First-principles data

r2SCAN run on orthorhombic Ca2GaRhO5 (space group No. 36), at 300 kelvin finished: median velocity of phonons carrying heat along the worst-conducting direction = 2.2 km/s, median lifetime of heat-carrying phonons along the direction of lowest thermal conductivity = 9.6 ps
r2SCAN run on Ca2Au9Bi (space group R-3m) finished: optical reflectivity R at 450 nm = 57 %, optical reflectivity R at 550 nm = 57 %, optical reflectivity R at 633 nm = 62 %, optical reflectivity R at 650 nm = 63 %
r2SCAN+rVV10 run on Ag(111) on LaScO3(100) (orthorhombic perovskite structure) (remark: this method failed a lab check: a work of adhesion's change between two substrates) finished: interface separation energy = 0.87 J m⁻², adhesion work (no more than twice the surface energy of the metal) = 0.87 J m⁻², contact angle = 107 °
r2SCAN run on trigonal Ti3Ni2Au (space group No. 164) finished: mean Bader basin volume V_Bader of Ti = 10.5 Å^3, mean Bader basin volume V_Bader of Ni = 16.2 Å^3, mean Bader basin volume V_Bader of Au = 21.9 Å^3
r2SCAN run on monoclinic Ca2Ir2Si (space group No. 15), neutral Si vacancy, in the silicon-rich limit finished: E_form = 4.43 eV
r2SCAN+rVV10 run on tetragonal Np2SbO2 (space group No. 139) finished: theoretical density = 10.42 g/cm3, energy relative to competing phases = -43 meV per atom, crystal binding energy relative to isolated atoms = 6.31 eV/atom, density of states at the Fermi level = 0.46 per eV per atom
PET-OMAD-S (machine-learned potential) run on tetragonal TiCuAl6 (space group No. 123) finished: C44 = 11.13 GPa, Poisson's ratio (Voigt–Reuss–Hill average) = 0.358
HSE06 run on hexagonal BaMnO3 (space group No. 186) finished: formation energy from the elements = -2.31 eV/atom
r2SCAN run on monoclinic Nb4C3N (space group No. 13) finished: absorption cross section per particle volume (C_abs/V) for a small sphere immersed in water, 400 to 700 nm = 23 μm²/μm³, absorption cross section per particle volume (C_abs/V) for a small sphere immersed in water, 700 to 1350 nm = 3.1 μm²/μm³
r2SCAN run on ScTaIr2SnTe (space group P-4m2) finished: formation energy from the elements = -0.80 eV/atom
r2SCAN run on SrPd2Zn3 (space group P6/mmm) finished: partial DOS of Sr 4d states at EF per eV and Sr atom = 0.64, partial DOS of Pd 4d states at EF per eV and Pd atom = 0.18, partial DOS of Zn 3d states at EF per eV and Zn atom = 0.009
r2SCAN+rVV10 run on hexagonal LaAgSb (space group No. 194) finished: partial DOS of La 5d states at EF per eV and La atom = 0.17, partial DOS of La 4f states at EF per eV and La atom = 0.014, partial DOS of Ag 4d states at EF per eV and Ag atom = 0.011, partial DOS of Sb 5s states at EF per eV and Sb atom = 0.002, partial DOS of Sb 5p states at EF per eV and Sb atom = 0.024
r2SCAN run on ScFeBC (space group P4/nmm) finished: net magnetic moment μ = 0.50 μB per atom
r2SCAN run on orthorhombic Mn3Co2RuAs3 (space group No. 38) finished: shear elastic modulus = 57.0 GPa, Young's modulus (Y) = 149 GPa, Poisson's coefficient ν = 0.31, theoretical density = 8.19 g/cm3, bulk modulus B = 131 GPa, elastic anisotropy (universal index) = 0.19
r2SCAN+U run on Ti3V2O11 (space group C2/c) finished: shear elastic modulus = 85 GPa, Young's modulus (Y) = 219 GPa
r2SCAN run on tetragonal TaGeSi (space group No. 129) finished: partial DOS of Ta 5d states at EF per eV and Ta atom = 0.86, partial DOS of Ge 4s states at EF per eV and Ge atom = 0.016, partial DOS of Ge 4p states at EF per eV and Ge atom = 0.20, partial DOS of Si 3p states at EF per eV and Si atom = 0.082
r2SCAN+rVV10 run on V3Se5 (space group P-1) finished: site magnetic moment (max.) = 1.84 μ_B, μ0M = 0.36 T, Fermi-level spin polarization magnitude = 94 %, energy by which FM order is favored over the best competing order = 16 meV per magnetic atom
r2SCAN+rVV10 with HSE06 band edges run on β-GeSe2, Al substitutional on Ge, Wyck. 4e, frac. coords 0.33 0.69 0.23, defect's lowest-energy growth limit finished: E_form at the VBM (q = +1) = 0.71 eV, E_form at the VBM (q = 0) = 0.83 eV, E_form at the VBM (q = -1) = 1.43 eV
r2SCAN+rVV10 with HSE06 band edges run on 2H-WSe2 (space group P63/mmc), interstitial Ti, in the growth that favours it most (remark: further charges may be stable) finished: formation energy with the Fermi level at midgap = 3.99 eV
r2SCAN+rVV10 run on Zn2SnSb3 (space group Cc) finished: distance between the nearest zinc and antimony atoms = 2.61 Å, distance between the nearest tin and antimony atoms = 2.81 Å
r2SCAN+rVV10 shifted to the HSE06 gap run on trigonal KAgNpBr6 (space group No. 163) finished: refractive index n (λ → ∞) = 1.87, high-frequency dielectric constant ε∞ = 3.49, refractive index at 589 nm = 1.96, long-wavelength birefringence = 0.031, optical anisotropy Δn (589 nm) = 0.059, direct absorption edge (α = 1 μm⁻¹) = 2.44 eV
r2SCAN run on monoclinic Ca8RhAg2 (space group No. 12) finished: C46 = -0.3 GPa
r2SCAN run on monoclinic Rb3OsO4(OH)2 (space group No. 11) finished: μ0M = 0.060 T
RPA@r2SCAN run on tetragonal AuInS2 (space group No. 84) finished: formation energy from the elements = -0.44 eV/atom